DFT results

NiO(OH) (Cm)
functional: HSE06
band gap by HSE06: 1.72 eV
observed: NiO(OH) (phase not stated): optical gap = 1.75 eV (approximate, n-type, charged electrode material, optical absorption)

Mg4HfIn7 (P-3m1)
functional: r2SCAN
plasma frequency: 5.91 eV
rms Fermi velocity: 8.24 ×10⁵ m/s
resistivity times mean free path: 13.3 ×10⁻¹⁶ Ω m²
lowest plasma frequency: 2.99 eV
highest plasma frequency: 6.92 eV
resistivity times mean free path along best axis: 10.5 ×10⁻¹⁶ Ω m²